DFT-r2SCAN run on PdIn (space group R-3m) finished: linear CTE α_avg (300 K) = 19.08 ppm/°C, heat-capacity-weighted average of the mode Grüneisen parameters at 300 K = 3.294, isobaric heat capacity Cp at T = 300 K = 51.94 J/(mol K), entropy (298.15 K) = 90.40 J/(mol K)
r2SCAN+rVV10 run on Tl3PaPu2Se6 (space group C2/m) finished: E_coh per atom = 4.46 eV per atom, DOS at the Fermi level = 0.69 per eV per atom, γ_band = 19.6 mJ/(mol K²), crystal density = 8.33 g/cm^3, formation energy per atom including spin-orbit coupling = -1.270 eV per atom